DFT results

Formula  Space group  System  Method  Remark  Result  lab value
Ir/4H-SiC (000$\bar{1}$) interface  -  -  r2SCAN with HSE06 band edges  this method failed its lab check  Φ$_{Bn}$ 1.01 eV; Φ$_{Bp}$ 2.13 eV  Ir on SiC (4H): Schottky barrier for electrons 1.46 eV (298 K, as-deposited contact, zero-bias apparent barrier, I-V)
trigonal ZrSc$_2$Ag$_2$S$_6$  P$\bar{3}$1m  -  r2SCAN+SOC  The undoped crystal's own electrons and holes change the coefficient by 10 μV/K or more up to 10¹⁸ per cm³ at 900 K, and the second set's often at heavier doping and lower temperature too. Those values hang on the gap, and on giving electrons and holes the same relaxation time. r2SCAN usually makes a gap too narrow. HSE06 gives these bands a gap of 1.69 eV  relaxation-time-normalized electrical conductivity of the undoped crystal parallel to the a axis at 600 K 0.00029 ×10¹⁸ per Ω m s; relaxation-time-normalized electrical conductivity of the undoped crystal parallel to the a axis at 900 K 0.020 ×10¹⁸ per Ω m s; σ$_{cc}$/τ at zero doping and T = 600 K 0.00036 ×10¹⁸ per Ω m s; σ$_{cc}$/τ at zero doping and T = 900 K 0.024 ×10¹⁸ per Ω m s  -
C14H14N4O7  P21  -  r2SCAN+rVV10  -  average atomic basin volume of carbon from Bader analysis 8.1 Å3; average atomic basin volume of hydrogen from Bader analysis 5.9 Å3; average atomic basin volume of oxygen from Bader analysis 16.1 Å3; average atomic basin volume of nitrogen from Bader analysis 8.8 Å3  -
rhombohedral BiScS$_3$  R3c  -1.6% uniaxial strain along [1-100]  DFT (r2SCAN)  -  theoretical minimum vertical band gap 1.877 eV  -